r2SCAN+rVV10, calibrated predicts that Rb2LiSbCl6 in P-3m1, No. 164 has an isomer shift of ¹²¹Sb of -10.84 mm/s.